Calculated properties

1. Rb₄AuOBr in I4mm: DFT-HSE06 calculated minimum vertical gap between the valence and conduction bands 1.62 eV, calculated band gap in the presence of spin-orbit coupling 1.47 eV, calculated min. direct gap (incl. SOC) 1.57 eV
2. Mg₄W₂O₉ in C2/c: r2SCAN+U energy above the convex hull 64 meV/atom, mass density 6.30 g cm⁻³
3. CaZnAl₄ in F-43m: DFT-PBEsol lowest optical phonon frequency at Γ (imaginary shown as negative) 30.22 cm-1
4. CoPt₃O₆ in Cmmm, at 8 GPa: DFT-r2SCAN (remark: not the ground state) lowest optical phonon frequency at Γ (imaginary shown as negative) 121.5 cm-1